Simulation summary

| Crystal | Symmetry | Case | Functional | Remark | Result |
|---|---|---|---|---|---|
| trigonal CsSrMn<sub>2</sub>I<sub>8</sub> | P-3 | - | r2SCAN+U+rVV10 | - | Sr 4d projected DOS at the Fermi level (states/eV per Sr atom) 0.065; Mn 3d projected DOS at the Fermi level (states/eV per Mn atom) 0.25; I 5p projected DOS at the Fermi level (states/eV per I atom) 0.85 |
| monoclinic CuCdGaS<sub>3</sub> | Cm | - | r2SCAN+rVV10 | - | crystal density 4.64 g/cm^3; energy above the lowest-energy combination of other phases 27 meV/atom; E<sub>coh</sub> 3.66 eV atom⁻¹ |
| Tb2PtAl6Si4 | R-3m | - | r²SCAN | - | heat of formation -0.59 eV atom⁻¹ |
| double perovskite Ca2CoTaO6 | - | - | r2SCAN+U | - | bulk modulus 195 GPa |
| orthorhombic V<sub>2</sub>Rh<sub>3</sub>Si | Cmmm | - | r2SCAN + spin-orbit coupling | - | magnetization due to electron spin 0.08 T |
| orthorhombic Ba<sub>2</sub>SrSnO | Imma | - | r2SCAN+rVV10 | - | barium electric field gradient (V<sub>zz</sub>) -10.3 ×10²¹ V/m²; (V<sub>xx</sub> − V<sub>yy</sub>)/V<sub>zz</sub> at the Ba site 0.02; magnitude of the Ba quadrupole coupling constant 58.5 MHz; highest zero-field quadrupole resonance frequency of the Ba nuclei 29.3 MHz; strontium electric field gradient (V<sub>zz</sub>) -7.72 ×10²¹ V/m²; (V<sub>xx</sub> − V<sub>yy</sub>)/V<sub>zz</sub> at the Sr site 0.00 |
| monoclinic Mn<sub>3</sub>Pt<sub>2</sub>Se<sub>8</sub> | C2/m | - | r²SCAN | - | atomic volume 22.6 Å^3/atom |
| RbCrSnO4 | Pm | - | r2SCAN+U | - | hole eff. mass (b direction) 2.4 m_e |
| tetragonal HfNb<sub>2</sub>In | P4/mmm | - | r²SCAN | - | average Bader volume per Hf atom 16.3 Å^3; average Bader volume per Nb atom 19.7 Å^3; average Bader volume per In atom 22.6 Å^3 |
| cubic Cs<sub>2</sub>KCmI<sub>6</sub> | Fm-3m | - | r2SCAN+rVV10 | - | d<sub>NN</sub>(Cm–I) 3.04 Å; closest K–I contact distance 3.27 Å; closest Cs–I contact distance 4.46 Å |
| Zn3InGaSe6 | R3m | - | HSEsol | doubtful: the cells may differ in a second way, such as a distortion that only some of them made, so their differences needn't come from the stated change | theoretical VBM–CBM gap 0.00 eV |
| rhombohedral CaAu<sub>3</sub>Al<sub>7</sub> | R-3c | - | r²SCAN | - | unscreened Drude ħω_p 3.85 eV; minimum unscreened plasma energy over polarizations 3.17 eV; lowest-energy plasmon 15.23 eV; solar energy absorption of an opaque layer 40 %; daylight transmittance of a 10 nm film 17 %; width of the photon-energy range with hyperbolic dispersion 0.00 eV |
| hexagonal RbZnSb | P-6m2 | - | r2SCAN+rVV10 shifted to the HSE06 gap | - | theoretical absorption onset relative to the band gap 0.13 eV; direct absorption edge (α = 10 μm⁻¹) 1.62 eV; ideal solar cell efficiency for a 0.5 μm thick absorber with direct absorption only 28.9 % |
| orthorhombic TaMoIrPt | Pmmm | - | r²SCAN | - | bulk modulus 300 GPa |
| orthorhombic HgCdS<sub>2</sub> | Pna2<sub>1</sub> | V<sub>Hg</sub> | r2SCAN+rVV10 with HSE06 band edges | further charges may be stable | (+2/0) thermodynamic transition level above the valence band edge 0.62 eV; (+2/0) thermodynamic transition level below the conduction band edge 0.71 eV; (0/−2) thermodynamic transition level above the valence band edge 0.64 eV; (0/−2) thermodynamic transition level below the conduction band edge 0.68 eV |
| rhombohedral ThOsH<sub>6</sub> | R-3m | - | r2SCAN + spin-orbit coupling | - | r2SCAN band gap with spin-orbit coupling 2.37 eV |